Computed values

Crystal  Space group  Theory  Result
SnScBa  P4/nmm  DFT-HSE06  unit-cell volume (6 atoms) 205.2 Å³
GeSi₂N₄  I4̄2d  DFT-PBEsol  unit cell volume 286.9 Å³; number of atoms in the cell 28
LaSO  Cmce  r²SCAN+rVV10  unit cell volume 463.8 Å³; number of atoms in the cell 24
Mn₃MgTe₄  I4̄2m  r²SCAN+rVV10  unit cell volume (Z = 2) 477.1 Å³; volume per atom 29.82 Å³
AlTi₄CN₂  P6̄m2  MACE-MPA-0 (machine-learned potential)  conventional cell volume 93.57 Å³; number of atoms in the cell 8
Ba₃K₃AsP₂  Cmcm  r²SCAN+rVV10  volume of the conventional unit cell (36 atoms) 1133 Å³
TiSiO₄  Cmmm  DFT-HSE06  unit cell volume 108.2 Å³; number of formula units Z 2
Sc5Sb3S  P63/mcm  DFT-PBEsol  cell volume 370.3 Å³; number of atoms in the cell 18; volume per atom 20.57 Å³
Cs₂ClBr  P4/mmm  PET-OMAD-S (machine-learned potential)  conventional cell volume 143.1 Å³; number of formula units Z 1
Nb₄Ba₃O₁₂  Im3̄m  r²SCAN+rVV10  cell volume (38 atoms) 528.2 Å³
Co2NiSi6  P-3m1  MACE-MPA-0 (machine-learned potential)  unit cell volume 117.7 Å³; number of atoms in the cell 9; volume per atom 13.08 Å³
AlTa₂Zr₃  Cmmm  DFT-HSE06  cell volume 243.4 Å³; number of atoms in the cell 12
Co2Pt2Ni3  R-3m  DFT-r2SCAN  unit cell volume (hexagonal axes, 21 atoms) 259.0 Å³
Sn  P6₃/mmc  PET-OMAD-S (machine-learned potential)  conventional cell volume 278.3 Å³; number of atoms in the cell 8; volume per atom 34.79 Å³
LiAg3Br4  C2/m  GFN1-xTB (tight binding)  unit cell volume (Z = 2) 375.6 Å³
CuSc₂La  P4mm  HSE12s  cell volume (4 atoms) 100.7 Å³
ordered Hf₀.₅Ti₀.₅O₂  P4̄m2  DFT-PBEsol  unit cell volume 61.87 Å³; number of atoms in the cell 6
CaLi  Pm3̄m  DFT-PBEsol  unit cell volume (2 atoms) 61.22 Å³; volume per atom 30.61 Å³
RhAsP  P2₁  DFT-PBEsol  volume of the conventional unit cell (Z = 4) 191.4 Å³
WSnO₅  Cc  DFT-PBEsol  unit-cell volume (28 atoms) 337.2 Å³
SnCoKO₄  P2/m  r²SCAN+U  cell volume 98.70 Å³; number of atoms in the cell 7; volume per atom 14.10 Å³
OsMg₂H₄  Cmcm  r²SCAN+rVV10  cell volume 280.8 Å³; number of atoms in the cell 28
WO3  Pm-3m  PET-MAD-S 1.6 (machine-learned potential)  volume of the conventional unit cell (Z = 1) 54.67 Å³; volume per atom 13.67 Å³
MnMg₁₄CaO₁₆  Pmmm  r²SCAN+U  volume of the unit cell 312.3 Å³; number of atoms in the cell 32
AuInP₂  P4̄m2  revTPSS  unit-cell volume 87.37 Å³; number of formula units Z 1
Bi₂In₃Sr₂  C2/m  DFT-r2SCAN  conventional cell volume 452.5 Å³; number of atoms in the cell 14
Fe₅MnSi₂  P4/mmm  DFT-r2SCAN  unit-cell volume (8 atoms) 89.28 Å³; volume per atom 11.16 Å³
Ga₄NPAs₂  I4̄  GFN1-xTB (tight binding)  unit cell volume 324.5 Å³; number of formula units Z 2
IrSi₂  Fm3̄m  DFT (LDA)  unit-cell volume 180.6 Å³; number of atoms in the cell 12
Ga2Ge7  P21/m  DFT-r2SCAN  volume of the conventional unit cell (Z = 2) 400.7 Å³
Cu₄CaP₃  P4/mmm  DFT-r2SCAN  volume of the conventional unit cell 117.0 Å³; number of atoms in the cell 8; volume per atom 14.62 Å³
CoVGe  P4/nmm  DFT (LDA)  cell volume (6 atoms) 82.55 Å³